When La2IrO6 (No. 14) is calculated with r2SCAN, the compression modulus is 81 GPa.
We ran vdW-DF3-opt2 on SrPtP (No. 194) and found that its heat of formation is -1.1 eV per atom.